Calculations on β1-trinickel silicide with SCAN yield a N(E) within ~0.2 eV of E$_{F}$ of 0.532 states/eV per atom and a Fermi-surface average of v$_{F}$ of 1.584 10⁵ m/s.